## InCd2NaS4 in I-42m, (100) surface, 15.1 Å film
HSE06 results
conduction band minimum below the vacuum level: 4.32 eV

## Mo2Ba5N7 in P-1, (010) surface, terminated by Ba over N, from the bulk band edges
r²SCAN results
remark: The ionisation energy lies outside the usual range, so it may be wrong
conduction band minimum below the vacuum level: 0.46 eV

## SrVN2 in P21/c, (001) surface, ending in Sr over N, from the bulk band edges
HSE06 results
conduction band minimum below the vacuum level: 1.37 eV

## Wadsley–Roth Nb9O25P in I-4, (120) surface, terminated by O over O, O, O and O, from the bulk band edges
HSE06 results
conduction band minimum below the vacuum level: 5.66 eV

## PdSrTeO6 in P312, (11-20) surface, terminated by 2 O over O, from the bulk band edges
HSE06 results
conduction band minimum below the vacuum level: 4.90 eV

## TlHgRbCl6 in P312, (11-20) surface, 10.2 Å film
PBEsol results
conduction band minimum below the vacuum level: 5.16 eV

## Ca5As4P4 in C2/m, (131) surface, terminated by P over As, from the bulk band edges
r²SCAN results
conduction band minimum below the vacuum level: 3.17 eV

## V3SrO7 in Pnma, (100) surface, terminated by 2 O over O, from the bulk band edges
HSE06 results
conduction band minimum below the vacuum level: 2.50 eV

## Sr7ZrB6O18 in R-3, (10-11) surface, terminated by BO over O, from the bulk band edges
HSE06 results
conduction band minimum below the vacuum level: 1.49 eV

## CuEuTeF in P4/nmm, (101) surface, terminated by Te over CuF, from the bulk band edges
r²SCAN results
conduction band minimum below the vacuum level: 2.76 eV

## In4Te3 in Pnnm, (120) surface, terminated by a half-occupied layer of Te over In, from the bulk band edges
r2SCAN+rVV10 results
conduction band minimum below the vacuum level: 4.27 eV

## ordered Mg0.75Cd0.25Se in P-43m, (210) surface, terminated by a half-occupied layer of Mg over 2 Se, from the bulk band edges
r2SCAN+rVV10 results
conduction band minimum below the vacuum level: 3.86 eV

## GeS2 in I-42d, (101) surface, terminated by a half-occupied layer of S over S and Ge, from the bulk band edges
r²SCAN results
conduction band minimum below the vacuum level: 3.72 eV

## In4AlP2Sb3 in Cm, (010) surface, 6.5 Å film
HISS results
conduction band minimum below the vacuum level: 4.43 eV

## TiCaN2 in Pmmn, (001) surface, terminated by Ca over N, from the bulk band edges
r²SCAN results
conduction band minimum below the vacuum level: 2.04 eV

## In2Bi4S9 in P-3c1, (0001) surface, terminated by Bi over 3 S and Bi, from the bulk band edges
HSE06 results
conduction band minimum below the vacuum level: 3.66 eV